crystal & symmetry & case & method & remark & result \\
\hline
Li$_2$MoO$_6$Te & P2$_1$/c, No. 14 & - & B3LYP & - & cell length a 5.424 Å; b-axis length 13.426 Å; lattice parameter c 8.494 Å; β 124.36 ° \\
ZnNiMn & Imm2, No. 44 & - & r²SCAN+SOC & - & total spin magnetisation (μ₀M_spin) 1.31 T \\
Tl2Cr2AsS6 & C2/m & - & DFT-r2SCAN & - & atomic volume 22.3 A^3/atom \\
CdSnSTe & Pmm2 & - & TPSS & - & density of states within about 0.2 eV of the Fermi energy 0.061 states/eV per atom \\
BiAu$_4$Ag & P6/mmm, No. 191 & - & DFT-r2SCAN & - & real part of the dielectric function at 633 nm -8.2; ε$_2$ at 633 nm 12 \\
SnAt2 & P63mc & - & r²SCAN+rVV10 & - & harmonic mean of the directional hole effective masses 0.455 m_0 \\
Ga$_2$CuAgO$_4$ & P-6m2, No. 187 & Ag vacancy (VAg), in the growth that favours it most & r²SCAN with HSE06 band edges & further charges may be stable & energy of formation for net charge -1 with the electron chemical potential at the VBM 1.39 eV \\
PtZr & Pm-3m, No. 221 & - & DFT-r2SCAN & - & 450 nm reflectance 19 %; 550 nm reflectance 62 %; 633 nm reflectance 72 %; 650 nm reflectance 73 % \\
In$_2$AgNi$_2$Pd & Cmmm, No. 65 & - & DFT-HSE06 & - & density of states within about 0.2 eV of the Fermi energy 0.326 states/eV per atom \\
PuNpO$_4$ & R-3m, No. 166 & - & DFT-HSE06 & - & theoretical minimum direct energy gap 2.88 eV \\
Li3NpTi2S6 & P-1 & - & DFT-HSE06 & - & theoretical minimum direct energy gap 0.78 eV \\
Zn$_2$CaSrAs$_3$ & C2/m, No. 12 & Mg in an interstitial position (Mg$_\text{i}$) & a hydrogen-like model (on r²SCAN's band mass) & a hydrogen-like estimate & depth of the defect's deepest level from the nearer band edge 0.04 eV \\
CdAg$_2$SiSe$_4$ & I-42m, No. 121 & small electron polaron & r²SCAN+rVV10 & no self-trapped carrier was found & stabilisation energy of the self-trapped state 0.00 eV \\
Al$_2$Ir$_2$CoCrZr$_2$ & P-4m2, No. 115 & - & DFT-r2SCAN & - & volume magnetization μ$_{0M}$ 0.12 T; DOS spin polarization at E$_F$ -8 % \\
La2RhPt3Ge4 & P-4m2 & - & DFT-r2SCAN & - & slope of ln(magnetic moment) vs. ln(volume) 2.55; bulk modulus under hydrostatic loading 138 GPa \\
B1 holmium monophosphide & - & electron carriers & r²SCAN+SOC & The undoped crystal's own electrons and holes change the coefficient by 10 μV/K or more up to 10²⁰ per cm³ at 300 K, up to 10²⁰ at 600 K and up to 10²¹ at 900 K, and the second set's often at heavier doping and lower temperature too. Those values hang on the overlap, and on giving electrons and holes the same relaxation time. r2SCAN can close a real gap. In the DFT code and without spin-orbit coupling, HSE06 gives these bands no gap & maximum power factor per unit relaxation time (PF/τ) at 300 K 2.1 ×10¹⁰ W/(m K² s); maximum power factor per unit relaxation time (PF/τ) at 600 K 7.8 ×10¹⁰ W/(m K² s); maximum power factor per unit relaxation time (PF/τ) at 900 K 16 ×10¹⁰ W/(m K² s) \\